Computed values

At the r2SCAN+U and HSE06 level, SrCoF₅ (space group C2/c, No. 15) shows a wavenumber of the most intense infrared band of 573 cm^-1, an intensity of the strongest infrared line of 664 km/mol, a total infrared absorption intensity of 2093 km/mol and a highest polar longitudinal optical phonon frequency of 685 cm^-1.
At the r2SCAN level, Y₂Ti₂O₅S₂ (space group I4/mmm, No. 139) shows an isochoric specific heat capacity (298 K) of 0.531 J/g·K.
At the r2SCAN level, Sc8CP3S4 (space group R-3m) (remark: metallic, and in good metals electrons carry most of the heat) shows a Pugh ratio (K/G) of 1.40, a vl of 7.76 km s⁻¹, a vt of 4.70 km s⁻¹, a mean sound velocity vm of 5.19 km s⁻¹, a Debye temperature θD of 594 K and a glass limit of κ_lat of 1.4 W/(m·K).
According to r2SCAN, V₄ZnAl (space group P4/mmm, No. 123) has an abs(CQ) for Al of 5.32 MHz and a highest-frequency Al NQR line of 1.60 MHz.
According to r2SCAN, Hf₂ZrInB (space group P4/mmm, No. 123) has an EFG tensor eigenvalue Vzz for Hf of -62.6 ×10²¹ V/m², a quadrupole asymmetry parameter for hafnium of 0.02, an abs(CQ) for Hf of 5100 MHz, a highest-frequency Hf NQR line of 1093 MHz, an EFG tensor eigenvalue Vzz for Zr of -25.1 ×10²¹ V/m² and a quadrupole asymmetry parameter for zirconium of 0.00.
At the r2SCAN level, Ba₄Sb₂O₉ (space group P6₃/m, No. 176) shows a me* (∥ ab) of 0.49 m_0 and an electron effective mass along the c axis of 0.36 m_0.
At the r2SCAN+rVV10 level, amorphous 39.9Al₂O₃–60.1CaO (mol%) (remark: a learned potential made the glass) shows a dens. of 2.93 g/cm3.
At the LDA level, a (100) film of YMnSiN (about 7 Å thick (on the ordered crystal's own axes), with Ni for the outermost Mn) shows a work function of 3.65 eV.
According to HSE06, LaPdGe2Si (space group I4mm) has a minimum optical phonon frequency ω_min at the Γ point (imaginary modes negative) of 97.33 cm^-1.
At the r2SCAN+U level, MgZnNiTi3O9 (space group P3) shows a Pugh ratio (K/G) of 2.34, a vl of 7.97 km s⁻¹, a vt of 4.16 km s⁻¹, a mean sound velocity vm of 4.66 km s⁻¹, a Debye temperature θD of 639 K and a glass limit of κ_lat of 1.9 W/(m·K).
According to r2SCAN+D3(BJ)-ATM, Y2In2Se3S3 (space group Cm) has a formation energy from the elements of -1.52 eV per atom.
When CoSi2 (Fm-3m) is measured, the density is 4.95 g/cm³ (cubic) and the cohesive energy is 341.1 kcal/mol (latent heat of sublimation). According to r2SCAN, fluorite-type CoSi₂ has a mass per unit volume of 5.09 g/cm3, an energy above the convex hull of competing phases of -82 meV atom⁻¹, a crystal binding energy relative to isolated atoms of 5.09 eV per atom and a DOS at the Fermi level of 0.32 per eV per atom.
According to r2SCAN+U+rVV10, MgMnCl₆ (space group C2, No. 5) has an E_hull of 13 meV atom⁻¹ and a mass per unit volume of 2.63 g/cm3.
According to MS0, Fe₉Ge (space group C2/m, No. 12) (+2.4% uniaxial deformation along [001]) has a net spin moment of 2.12 μB per atom.
At the r2SCAN level, LaAu₂Sb (space group Pmmn, No. 59) shows an average atomic basin volume of lanthanum from Bader analysis of 21.6 Å³, an average atomic basin volume of gold from Bader analysis of 25.0 Å³ and an average atomic basin volume of antimony from Bader analysis of 25.1 Å³.
According to r2SCAN, the neutral Bi vacancy (V_Bi) in BiInO₂ (space group P6₃/mmc, No. 194) (at the Bi-rich extreme) has a defect formation enthalpy ΔHf of 0.41 eV.
At the r2SCAN+rVV10 level, C₆H₂₁BN₃P (space group Cc, No. 9) shows an E_hull of 189 meV atom⁻¹, a crystal binding energy relative to isolated atoms of 3.90 eV per atom and a mass per unit volume of 1.14 g/cm3.
At the r2SCAN+rVV10 level, KNa4SnSb3 (space group P21/c) shows a ΔE(VB1–VB2) of 0.00 eV.
At the r2SCAN+D4 level, Hf₇Te₈ (space group P4mm, No. 99) shows an exfoliation energy of 21.5 meV/Å² and an exfoliation energy per unit area without the van der Waals term of 8.9 meV/Å².
According to r2SCAN+U, Li₂NiNpO₆ (space group P1, No. 1) has an EFG tensor eigenvalue Vzz for Ni of 1.53 ×10²¹ V/m², a quadrupole asymmetry parameter for nickel of 0.13, an abs(CQ) for Ni of 5.98 MHz and a highest-frequency Ni NQR line of 3.00 MHz.
According to r2SCAN+rVV10, Tl₂AuAsS₄ (space group P2₁/m, No. 11) has an average atomic basin volume of thallium from Bader analysis of 29.1 Å³, an average atomic basin volume of gold from Bader analysis of 24.9 Å³, an average atomic basin volume of arsenic from Bader analysis of 14.0 Å³ and an average atomic basin volume of sulfur from Bader analysis of 26.3 Å³.
At the PBEsol level, D019 WIr3 (space group P63/mmc) shows a DOS near EF (about ±0.4 eV) of 0.548 states/eV per atom.
According to r2SCAN+rVV10, amorphous 52.3SiO₂–17.6K₂O–13.1Al₂O₃–17GeO₂ (mol%) (remark: a learned potential made the glass) has a mass density ρm of 2.552 g/cm3, an E of 49.905 GPa, an avg. CN of cations of 4.795, a mean bond length ⟨d⟩ of 2.157 Å and a formation energy of -2.738 eV per atom.
According to r2SCAN, Mn₄GaC₂As (space group P-6m2, No. 187) (remark: metallic, and in good metals electrons carry most of the heat) has a Pugh ratio (K/G) of 1.67, a vl of 6.30 km s⁻¹, a vt of 3.64 km s⁻¹, a mean sound velocity vm of 4.04 km s⁻¹, a Debye temperature θD of 534 K and a glass limit of κ_lat of 1.5 W/(m·K).